AlCu₅Co₂ [R3̄m, no. 166], uniaxial [0001] strain of -0.75% by DFT (PBEsol) → electronic density of states near the Fermi level (within about 0.2 eV) 0.635 states/eV per atom, spin polarisation of the electronic states near the Fermi level -44.93 %, max. atomic spin moment ms 1.565 Bohr magnetons, strain energy 0.560 meV atom⁻¹, σ (uniaxial, tension positive) -1.984 GPa
Cd₄Te₃S [Pmm2, no. 25] by r2SCAN and r2SCAN+rVV10 → high-frequency dielectric constant 7.15, ε_ionic 3.31, refractive index 2.67, birefringence 0.020, below-gap reflectance 0.207, αel 41.0 Å³ per formula unit
Bi₂MgO₆(100) grown on cubic C(100) by r2SCAN+rVV10 with HSE06 band edges → Ev(Bi₂MgO₆) - Ev(C) -0.15 eV, Ec(Bi₂MgO₆) - Ec(C) -4.39 eV
SrIrIn4 [Pmma], (101) surface, ending in In over Sr by DFT (r2SCAN) → workfunction 3.80 eV
ScAgP₂Se₆ [P3̄1c, no. 163], (0001) surface plane, 3 Se termination above P, from the bulk band edges by hybrid DFT (HSE06) → surface ionisation energy 6.19 eV
AlMn₃Hf₂ [R3̄m, no. 166] by DFT (r2SCAN) → log-log slope of magnetic moment versus volume 1.34, B 96.9 GPa
Al₃Ir [P4₂/mnm, no. 136], platinum dopant on an iridium site (Pt_Ir), 1/8 substitution by BLYP (remark: doubtful: it includes the strain energy of another functional's geometry) → substitution energy 0.68 eV
YAuO2 [R-3m], holes by r2SCAN + SOC → largest ratio of power factor to scattering time at 300 K 51 ×10¹⁰ W/(m K² s), largest ratio of power factor to scattering time at 600 K 89 ×10¹⁰ W/(m K² s), largest ratio of power factor to scattering time at 900 K 100 ×10¹⁰ W/(m K² s)
Pt₂PdP [Cmcm, no. 63] by DFT (r2SCAN) → avg. Bader charge (Pd) 0.05 e, avg. Bader charge (Pt) -0.21 e, avg. Bader charge (P) 0.36 e
Sr₆YAlB₆O₁₈ [R3̄, no. 148], hole-type charge carriers by HSE06 + SOC (remark: The holes are so heavy that they may hop rather than move in bands, which the calculation assumes) → thermoelectric power at 300 K and a carrier density of 1e+18 cm⁻³ 790 μV K⁻¹, thermoelectric power at 300 K and a carrier density of 1e+19 cm⁻³ 592 μV K⁻¹, thermoelectric power at 300 K and a carrier density of 1e+20 cm⁻³ 393 μV K⁻¹, thermoelectric power at 300 K and a carrier density of 1e+21 cm⁻³ 194 μV K⁻¹
HfAg₃RbSe₄ [P4̄3m, no. 215] by r2SCAN+rVV10 → mean atomic volume 30.7 Å³/atom
cubic ZrO₂(111) grown on MgGeAs₂(100) by r2SCAN+rVV10 with HSE06 band edges → Ev(ZrO₂) - Ev(MgGeAs₂) -3.29 eV, Ec(ZrO₂) - Ec(MgGeAs₂) 0.19 eV
Nb₂SrO₆ [Pbam, no. 55], hole-type charge carriers by r2SCAN + SOC → largest ratio of power factor to scattering time at 300 K 15 ×10¹⁰ W/(m K² s), largest ratio of power factor to scattering time at 600 K 32 ×10¹⁰ W/(m K² s), largest ratio of power factor to scattering time at 900 K 44 ×10¹⁰ W/(m K² s)
PbIn₂Br₂I₂ [C2/m, no. 12], (100) in-plane biaxial strain of +0.8% by DFT (PBEsol) → lowest zone-center optical phonon frequency (negative if imaginary) 26.67 1/cm, ⟨ε∞⟩ 7.249, n_avg (long-wavelength limit, mean over directions) 2.692
ordered Ga₀.₅Al₀.₅P₀.₂₅As₀.₇₅ [Fmm2, no. 42] by OFR2 → mean atomic volume 22.0 Å³/atom
ZnMoHf₂ [P4/mmm, no. 123] by DFT (r2SCAN) → N(EF) including spin-orbit coupling 0.88 per eV per atom
RhIn on Si(001) by r2SCAN with HSE06 band edges (remark: this method failed its lab check) → n-SBH 0.69 eV, p-SBH 0.43 eV
MoCu₂Se₄ [P4̄2m, no. 111], selenium self-interstitial (Seᵢ) by r2SCAN+rVV10 with HSE06 band edges → number of unpaired spins in charge state +1 1, number of unpaired spins in charge state 0 0.00
In₂YCsI₄Br₂ [P1, no. 1], uniaxial [001] strain of +2% by GW (G0W0@r2SCAN) → calculated band gap Eg 3.89 eV
ordered Cd₀.₂Hg₀.₈Se₀.₂Te₀.₈ [P1, no. 1] by PET-MAD-S 1.6 (machine-learned potential) → shear modulus (VRH average) 12.18 GPa, polycrystalline Young's modulus (Hill) 33.15 GPa, maximum zone-centre phonon frequency ω_max of the modelled cell 166.8 1/cm, alloy formation enthalpy from the I4̄ parent compounds Cd₅SeTe₄ and Hg₅SeTe₄ -0.825 meV atom⁻¹, Poisson's ratio (Hill) 0.361, vL (polycrystal) 2.773 km/s
Be₂B₂O₅ [Ima2, no. 46] by DFT (r2SCAN) → mean atomic volume 8.4 Å³/atom
SrNiF₆(101̄0) grown on LaP(100) by r2SCAN+rVV10 with HSE06 band edges → Ev(SrNiF₆) - Ev(LaP) -3.52 eV, Ec(SrNiF₆) - Ec(LaP) 0.24 eV
ordered inverse spinel SnMg₂O₄ [P4₁22, no. 91] by derived from HSE06, and from the study of self-trapping (r2SCAN+rVV10, with the carrier's self-interaction removed) → calculated band gap Eg less the depth of the STH state 2.81 eV
InMg₂Ca [F4̄3m, no. 216] by DFT (r2SCAN) → mean atomic volume 24.8 Å³/atom
BaLa2ZnO5 [I4/mcm] by DFT (r2SCAN) → formation enthalpy -3.07 eV per atom
RbZnMoF6 [Imma] by r2SCAN+U → hull distance 5 meV atom⁻¹, D_calc 4.00 g/cc
Ag₄Au [Immm, no. 71] by HISS → calculated band gap Eg 0.00 eV
Ru₃Y₂Ge₅ [Ibam, no. 72] by r2SCAN + SOC (remark: The undoped crystal's own electrons and holes change the coefficient by 10 μV/K or more up to 10²⁰ per cm³ at 300 K, up to 10²¹ at 600 K and up to 10²¹ at 900 K, and the second set's often at heavier doping and lower temperature too. Those values hang on the overlap, and on giving electrons and holes the same relaxation time. HSE06 gives these bands no gap) → undoped electrical conductivity over relaxation time at 300 K 38 ×10¹⁸ per Ω m s, undoped electrical conductivity over relaxation time at 600 K 47 ×10¹⁸ per Ω m s, undoped electrical conductivity over relaxation time at 900 K 52 ×10¹⁸ per Ω m s
LiBS₃ [P2₁/c, no. 14] by r2SCAN+rVV10 → net spin moment 0.00 μB per atom
ZnBa₂O₃ [Cmc2₁, no. 36] by rigid-ion Morse (force field) (remark: doubtful) → shear modulus (VRH average) 17.73 GPa, polycrystalline Young's modulus (Hill) 48.15 GPa, Poisson's ratio (Hill) 0.358, vL (polycrystal) 3.769 km/s, transverse sound velocity vt of the polycrystalline aggregate 1.773 km/s, Debye temperature from elastic constants 222.5 K
Li8HfO6 [R-3] by hybrid DFT (HSE06) → calculated minimum direct band gap 7.42 eV, calculated electronic band gap Eg with SOC included 7.11 eV, calculated min. direct gap (incl. SOC) 7.40 eV
WMnZn₂N₄ [I4̄2m, no. 121] by DFT (r2SCAN) → E_coh (SOC) 4.58 eV per atom